DFT results

DFT (r2SCAN) predicts that orthorhombic InTa3C (Cmcm) has a real part of the dielectric constant at a wavelength of 633 nm of 3.3 and an ε2 at 633 nm of 22. r²SCAN+rVV10 with HSE06 band edges predicts that a Zr5Si3(0001) contact on SnSe2(0001) (remark: this method failed a lab check: a barrier's change between two metals on one substrate) has a ΦBn of 0.21 eV and a ΦBp of 1.06 eV. DFT (r2SCAN) gives PbZrS3 (Pnma) an ε_inf of 7.95, a vibrational part of the static dielectric constant of 18.5, a refr. index of 2.82, a birefringence of 0.295, a reflectivity below the band gap of 0.227 and an electronic polarizability of 20.5 Å³ per formula unit. r²SCAN+rVV10 gives tetragonal HgTl2SiSe4 (I-42m) a pressure derivative of the highest mode frequency of 2.1 cm-1/GPa, a mode gamma of the highest-energy phonon of 0.17, a smallest Gruneisen parameter of phonon modes at 50 cm-1 and above of 0.17 and a B of 32 GPa. r²SCAN+D3(BJ) predicts that monoclinic ordered Sb2Te0.5Se2.5 (Cm) has a crystallographic density Dx of 5.962 g cm⁻³, an average nearest-neighbor distance of 2.830 Å, an a-axis lattice constant of 19.78 Å, a b of 4.068 Å, a unit cell dimension c of 7.041 Å and an interaxial angle β in the conventional cell of 96.96 °. r²SCAN+SOC gives rhombohedral CuCrSe2 (copper chromium diselenide) (R3m) a magneto-crystalline anisotropy energy density K_MCA of -0.28 MJ/m³ and a magnetocrystalline anisotropy (MCA) of -0.13 meV per magnetic atom. DFT (r2SCAN) predicts that Co2Pt4CuAu (P4mm) has a slope of ln(magnetic moment) vs. ln(volume) of 0.24 and a hydrostatic bulk modulus of 214 GPa. hybrid DFT (HSE06) predicts that Li on Cd's site in CdGeAsP (I212121) has a charge-state transition level (0/−1) referenced to the VBM of 0.02 eV and a charge-state transition level (0/−1) under the CBM of 1.03 eV. r²SCAN+rVV10 predicts that rhombohedral InPdBa2 (R3m) has an exfoliation energy (E_exf) of 28.1 meV/Å², an exfoliation energy per atom of 138 meV atom⁻¹, a single-layer electronic density of states at the Fermi energy of 0.84 per eV per atom, a monolayer work function of 2.58 eV and a net magnetic moment of the monolayer of 0.43 μB per formula unit. r²SCAN+U shifted to the HSE06 gap predicts that monoclinic CrCoY2O6 (P2_1/c) has a refractive index extrapolated to infinite wavelength of 2.20, an ε_inf of 4.85, a n(589 nm) of 2.28, a birefringence Δn at long wavelengths of 0.036, a double refraction for 589 nm light of 0.042 and a Vd of 19. r²SCAN with HSE06 band edges predicts that O vacancy in beta-Mg2P2O7 (C2/m) (site 2c at 0 0 0.5) (remark: further charges may be stable) has a charge-state transition level (+2/0) referenced to the VBM of 2.75 eV and a charge-state transition level (+2/0) under the CBM of 4.74 eV. DFT (PBEsol) gives Sr2HfIrO6 (C2/m) a calculated bandgap energy of 0.00 eV. hybrid DFT (HSE06) gives tetragonal ordered LaAu2Sn0.5Ge1.5 (P-4m2) a calculated bandgap energy of 0.00 eV. DFT (r2SCAN) gives cubic Zn3NiTi (Pm-3m) a mean atomic volume of 13.7 Å3/atom. DFT (r2SCAN) predicts that Y6Co2Te (Immm) has a magnetization M of 0.00 μ_B/atom. r²SCAN+rVV10 with HSE06 band edges gives a film of BaMgF4(010) on BaSnO3(110) a valence band discontinuity ΔEv (positive if higher in BaMgF4) of -2.40 eV and a conduction band discontinuity ΔEc (positive if higher in BaMgF4) of 4.48 eV.